According to DFT-r2SCAN, Rh₂Mg (space group No. 8) has an electrons per atom (filled shells, Rh 4d) of 8.4 and a band centre from the Fermi level (filled shells, Rh 4d) of -2.59 eV.
According to DFT-r2SCAN, Sn₂ScY₃C (space group No. 71) has an electrons per atom (filled shells, Y 4d) of 1.9, an electrons per atom (filled shells, Sc 3d) of 1.7, a band centre from the Fermi level (filled shells, Sc 3d) of -2.24 eV, an electrons per atom (filled shells, Sn 5s) of 1.4, a band centre from the Fermi level (filled shells, Sn 5s) of -7.49 eV and an electrons per atom (filled shells, Sn 5p) of 3.3.
At the DFT-r2SCAN level, Co₆MgAs₂P₂ (space group No. 38) shows an electrons per atom (filled shells, Co 3d) of 8.0, a band centre from the Fermi level (filled shells, Co 3d) of -2.09 eV, an electrons per atom (filled shells, As 4s) of 1.6, a band centre from the Fermi level (filled shells, As 4s) of -12.31 eV, an electrons per atom (filled shells, As 4p) of 3.9 and a band centre from the Fermi level (filled shells, As 4p) of -4.81 eV.
According to DFT-r2SCAN, Ga₂AgSc₈ (space group No. 12) has an electrons per atom (filled shells, Ga 4p) of 2.9 and a band centre from the Fermi level (filled shells, Ga 4p) of -2.03 eV.
According to DFT-r2SCAN, half-Heusler SnPtTi has an electrons per atom (filled shells, Sn 5p) of 3.1 and a band centre from the valence band top (filled shells, Sn 5p) of -2.88 eV.
At the r²SCAN+rVV10 level, YLa₂Te₄ (space group No. 122) shows an electrons per atom (filled shells, La 5d) of 2.1, an electrons per atom (filled shells, La 4f) of 0.2, a band centre from the Fermi level (filled shells, La 4f) of -2.50 eV, an electrons per atom (filled shells, Y 4d) of 1.9, an electrons per atom (filled shells, Te 5s) of 1.7 and a band centre from the Fermi level (filled shells, Te 5s) of -12.33 eV.
According to DFT-r2SCAN, Pd₆Mg₅Sb (space group No. 65) has an electrons per atom (filled shells, Pd 4d) of 9.6, a band centre from the Fermi level (filled shells, Pd 4d) of -3.28 eV, an electrons per atom (filled shells, Sb 5s) of 1.6, a band centre from the Fermi level (filled shells, Sb 5s) of -10.32 eV, an electrons per atom (filled shells, Sb 5p) of 3.8 and a band centre from the Fermi level (filled shells, Sb 5p) of -4.28 eV.
At the DFT-r2SCAN level, SnTiY₂O₇ (space group No. 74) shows an electrons per atom (filled shells, Y 4d) of 1.1, a band centre from the valence band top (filled shells, Y 4d) of -2.75 eV, an electrons per atom (filled shells, Ti 3d) of 1.9, a band centre from the valence band top (filled shells, Ti 3d) of -3.05 eV, an electrons per atom (filled shells, Sn 5s) of 0.6 and a band centre from the valence band top (filled shells, Sn 5s) of -6.23 eV.
According to r²SCAN+U, NpScO₃ (space group No. 62) has an electrons per atom (filled shells, Sc 3d) of 1.2, a band centre from the valence band top (filled shells, Sc 3d) of -4.72 eV, an electrons per atom (filled shells, Np 6d) of 1.2, a band centre from the valence band top (filled shells, Np 6d) of -4.76 eV, an electrons per atom (filled shells, Np 5f) of 4.2 and a band centre from the valence band top (filled shells, Np 5f) of -0.26 eV.
According to DFT-r2SCAN, KH₃F₄ (space group No. 167) has an electrons per atom (filled shells, K 3p) of 6.0, a band centre from the valence band top (filled shells, K 3p) of -8.32 eV, an electrons per atom (filled shells, H 1s) of 0.3, a band centre from the valence band top (filled shells, H 1s) of -4.54 eV, an electrons per atom (filled shells, F 2p) of 5.6 and a band centre from the valence band top (filled shells, F 2p) of -1.06 eV.
According to DFT-r2SCAN, Na3SbS3 (space group P213) has an electrons per atom (filled shells, Sb 5s) of 1.7, a band centre from the valence band top (filled shells, Sb 5s) of -8.08 eV, an electrons per atom (filled shells, Sb 5p) of 2.6, an electrons per atom (filled shells, S 3p) of 5.0 and a band centre from the valence band top (filled shells, S 3p) of -1.57 eV.
According to DFT-r2SCAN, La8RuGa2 (space group C2/m) has an electrons per atom (filled shells, Ga 4s) of 1.2, a band centre from the Fermi level (filled shells, Ga 4s) of -5.85 eV, an electrons per atom (filled shells, Ga 4p) of 2.1 and a band centre from the Fermi level (filled shells, Ga 4p) of -1.37 eV.
At the DFT-r2SCAN level, Al₆Ga₅Ag (space group No. 12) shows an electrons per atom (filled shells, Al 3p) of 2.0 and a band centre from the Fermi level (filled shells, Al 3p) of -4.77 eV.
According to r²SCAN+rVV10, Pb₂Cs₃Cl₇ (space group No. 139) has an electrons per atom (filled shells, Cs 5p) of 6.0, a band centre from the valence band top (filled shells, Cs 5p) of -7.89 eV, an electrons per atom (filled shells, Pb 6s) of 1.9, a band centre from the valence band top (filled shells, Pb 6s) of -6.57 eV, an electrons per atom (filled shells, Pb 6p) of 1.3 and an electrons per atom (filled shells, Cl 3p) of 5.6.
According to DFT-r2SCAN, In₃MgBa₂Ge₄ (space group No. 115) has an electrons per atom (filled shells, Ge 4s) of 1.5, a band centre from the Fermi level (filled shells, Ge 4s) of -8.45 eV, an electrons per atom (filled shells, Ge 4p) of 3.3 and a band centre from the Fermi level (filled shells, Ge 4p) of -2.80 eV.
According to DFT-r2SCAN, Sn₂RhTi₆ (space group No. 189) has an electrons per atom (filled shells, Ti 3d) of 2.9, a band centre from the Fermi level (filled shells, Ti 3d) of -1.38 eV, an electrons per atom (filled shells, Rh 4d) of 8.2, a band centre from the Fermi level (filled shells, Rh 4d) of -3.57 eV, an electrons per atom (filled shells, Sn 5s) of 1.4 and a band centre from the Fermi level (filled shells, Sn 5s) of -8.06 eV.